NiTeO4 (Imma) by DFT-HSE06 (remark: not the ground state) -> mean atomic volume 13.1 A^3/atom
As2MoTe2 (R3m) by r²SCAN+rVV10 -> density ρ 6.51 g/cm3, decomposition energy ΔE_d (compound minus competing phases) 7 meV per atom, cohesive energy 3.59 eV/atom